We ran r2SCAN on CuCr2O12S2 (space group P-1) and found that its density is 3.22 g/cm³, its energy above competing phases is 30 meV/atom and its cohesive energy is 4.50 eV/atom. We ran r2SCAN+rVV10 on Hf3N2S (space group P63/mmc) and found that its formation energy is -1.81 eV per atom.